Calculated properties

ScHfTi₄ (P6̄) was studied in r2SCAN+SOC (remark: doubtful: the cell and its end members may not have kept one structure), where its excess enthalpy over a mechanical mixture of P6̄2m ScTi₅ and P6̄2m ScHf₅ equals 18.75 meV/atom.